First-principles data

Calculations on WC2 (R-3m, No. 166) with r²SCAN+SOC yield a cell volume (hexagonal axes) of 76.95 Å³ and a number of formula units Z of 3. With DFT-r2SCAN, we obtain for CuNbF6 (Fm-3m, No. 225) a unit cell volume of 534.6 Å³ and a number of formula units Z of 4. Calculations on ZrIrCoZn (F-43m, No. 216) with DFT-PBEsol yield a unit-cell volume of 231.1 Å³ and a number of atoms in the cell of 16. Calculations on MnS2 (Pa-3) with DFT-PBE yield a unit cell volume of 168.9 Å³, a number of formula units Z of 4 and a volume per atom of 14.07 Å³. Calculations on Tl2WCl6 (Fm-3m, No. 225) with PET-OMat-S (machine-learned potential) yield a unit cell volume of 1033 Å³ and a number of atoms in the cell of 36. With DFT-PBEsol, we obtain for SrMg2Sn2 (I4/mmm, No. 139) a unit-cell volume (Z = 2) of 275.6 Å³. With DFT-r2SCAN, we obtain for potassium tetrafluoroaurate (C2/m, No. 12) a unit cell volume of 212.2 Å³ and a number of formula units Z of 2. With DFT-PBEsol, we obtain for SrAuZnSi2 (I-4m2, No. 119) a volume of the conventional unit cell of 187.7 Å³ and a number of atoms in the cell of 10. Calculations on WPt3 (Pmmm, No. 47) with PET-OMAD-S (machine-learned potential) yield a volume of the conventional unit cell (4 atoms) of 59.92 Å³. Calculations on rhenium diboride (R-3m, No. 166) with PET-OMat-S (machine-learned potential) yield a volume of the unit cell (hexagonal axes) of 164.1 Å³ and a number of formula units Z of 6. Calculations on alpha-sodium disulfide with PET-MAD-S 1.6 (machine-learned potential) yield a unit cell volume (12 atoms) of 267.0 Å³ and a volume per atom of 22.25 Å³. With DFT-PBEsol, we obtain for Hf2SbS (R3m) a unit-cell volume (hexagonal axes, 12 atoms) of 235.2 Å³. With DFT (LDA), we obtain for rhodium ditelluride (P-3m1, No. 164) a conventional cell volume (Z = 1) of 68.61 Å³ and a volume per atom of 22.87 Å³. With DFT (LDA), we obtain for In3GaTe2Se2 (R3m) a cell volume V (hexagonal axes, 24 atoms) of 717.2 Å³ and a volume per atom of 29.88 Å³. With MS2, we obtain for TlHgCl3 (Pnma, No. 62) a cell volume (20 atoms) of 575.4 Å³ and a volume per atom of 28.77 Å³. With HSEsol, we obtain for NaLi4GaS4 (I-4, No. 82) a unit-cell volume of 366.4 Å³ and a number of atoms in the cell of 20. With DFT-HSE06, we obtain for silicon carbide (Imm2, No. 44) a unit cell volume (12 atoms) of 129.5 Å³. With DFT-PBEsol, we obtain for Y2Sc2Se3S (Pm, No. 6) a cell volume of 166.1 Å³ and a number of atoms in the cell of 8. With DFT-HSE06, we obtain for Sc4Ir2Pt (R-3m) a unit cell volume (hexagonal axes) of 393.8 Å³ and a number of atoms in the cell of 21. Calculations on cesium lead tribromide (Cmcm, No. 63) with DFT-r2SCAN yield a volume of the unit cell (Z = 4) of 776.9 Å³. With SevenNet-0 (machine-learned potential), we obtain for Ag2SiTeO6 (R3, No. 146) a conventional cell volume (hexagonal axes, 30 atoms) of 384.9 Å³. With MACE-MPA-0 (machine-learned potential), we obtain for YRh2GeAs (I4mm, No. 107) a cell volume of 177.6 Å³, a number of atoms in the cell of 10 and a volume per atom of 17.76 Å³. With PET-MAD-S 1.6 (machine-learned potential), we obtain for La4ZnIn (P4/mmm, No. 123) a volume of the unit cell of 187.5 Å³ and a number of atoms in the cell of 6. Calculations on Zr2TiCo2Si3 (Cmc21) with DFT-r2SCAN yield a unit cell volume (32 atoms) of 472.9 Å³. Calculations on Lu8AgGe3O20 (P1, No. 1) with DFT-r2SCAN yield a cell volume (32 atoms) of 428.5 Å³. Calculations on C15 ZrMn2 (Fd-3m) with PET-OMat-S (machine-learned potential) yield a unit cell volume of 346.8 Å³ and a number of formula units Z of 8. Calculations on La8Zr5Tc3O28 (R-3m, No. 166) with DFT-r2SCAN yield a volume of the conventional unit cell (hexagonal axes, Z = 3) of 1847 Å³. With r²SCAN+rVV10, we obtain for C14H19N3O3 (P21) a unit-cell volume (78 atoms) of 705.1 Å³. Calculations on potassium tetrahydridozincate (Pnma, No. 62) with DFT-r2SCAN yield a cell volume of 453.3 Å³, a number of atoms in the cell of 28 and a volume per atom of 16.19 Å³. With DFT-r2SCAN, we obtain for zinc telluride a unit cell volume of 226.4 Å³, a number of atoms in the cell of 8 and a volume per atom of 28.30 Å³. With r²SCAN+D4, we obtain for Ca2Zn3S4Se (I-4m2, No. 119) a volume of the unit cell (Z = 2) of 478.0 Å³. Calculations on YCuAs (P63/mmc) with TM yield a conventional cell volume of 110.5 Å³, a number of atoms in the cell of 6 and a volume per atom of 18.41 Å³.